Computed values

zinc orthosilicate (Fddd, #70), (101)-oriented surface by r²SCAN (remark: perhaps lowered by a distortion) -> surface formation energy 0.74 J m-2
ilmenite-type zinc metatitanate (R-3, #148), antisite titanium on the zinc sublattice, in the growth regime where the defect forms most readily by r²SCAN with HSE06 band edges (remark: further charges may be stable) -> E_form (EF at midgap) -1.42 eV
Al₂Ag₃Sr (Cmcm, #63) by r²SCAN -> K0 63 GPa
Cr(110) in contact with Ga₂O₃(010) (β-gallia type) by r²SCAN+rVV10 (remark: the interface didn't stay intact; this method failed a lab check: a work of adhesion's change between two substrates) -> interface separation energy 3.18 J m-2, metal–substrate work of adhesion Wa (not exceeding 2σ_metal) 3.18 J m-2, equilibrium wetting angle θeq 89 degrees
Ti2MnGe2 (P4/mbm) by r²SCAN -> number of electrons in occupied 4p states per Ge atom 3.2, barycentre of the filled part of the Ge 4p band referenced to the Fermi energy -3.58 eV
GaTlFr₂F₆ (Fm-3m, #225) by r²SCAN shifted to the HSE06 gap -> photon energy hν at the 10 per micron onset of direct absorption 6.56 eV, coefficient of direct absorption for 589 nm light 0.00 per μm, ideal solar cell efficiency for a 0.5 μm thick absorber with direct absorption only 0.0 %
CoTaScSi₂ (C2/m, #12), biaxial ε∥ = -1%, (010) plane by PBEsol -> DOS near EF (about ±0.2 eV) 0.660 states/eV per atom, E_strain 2.708 meV per atom, mean in-plane stress σ∥ (positive = tensile) -3.050 GPa
ZnBa₂S₃ (Pnma, #62) by r²SCAN+rVV10 -> minimum zinc–sulfur bond distance d_min 2.31 Å, minimum barium–sulfur bond distance d_min 3.14 Å